Computed values

Formula	Symmetry	Method	Mean spin polarisation of the phonon-limited current [%]	Largest phonon-limited transport spin polarisation along any direction [%]	Unsigned mean current spin polarisation with phonon scattering alone [%]	Phonon-limited resistivity along the most conductive direction at 300 K [μΩ-cm]
Rh2MnPb	Fm-3m	PBEsol	48	48	48	15.73